Q: What does r²SCAN+rVV10 give for Fr3KTe2 (P-4m2)?
A: The conduction-band density-of-states effective mass is 0.29 mₑ, the effective DOS Nc (T = 300 K) is 3.9e+18 cm⁻³, the energy distance from the lowest conduction band to the next is 0.92 eV, the hole effective mass is 2.0 mₑ, the hole DOS effective mass is 2.0 mₑ and the valence band effective density of states Nv at 300 K is 6.8e+19 cm⁻³.

Q: What does r²SCAN + SOC give for MnIr3Al4 (Pmmm)?
A: The MAE per unit volume is 3.05 MJ/m³, the magnetocrystalline anisotropy (MCA) is 2.0 meV per magnetic atom, the dimensionless magnetic hardness (κ) is 6.29, the theoretical (BH)_max is 19 kJ/m³ and the spin contribution to the magnetization is 0.31 T.

Q: What does r²SCAN give for CoScTe (F-43m)?
A: The energy above the convex hull is 148 meV/atom, the cohesive energy Ec is 4.45 eV atom⁻¹, the ρ is 7.05 g/cc and the DFT+SOC formation energy is -0.764 eV atom⁻¹.

Q: What does r²SCAN give for CuTiS3 (Pnma)?
A: The avg. Bader vol. (Cu) is 12.4 Å³, the avg. Bader vol. (Ti) is 8.8 Å³ and the avg. Bader vol. (S) is 24.8 Å³.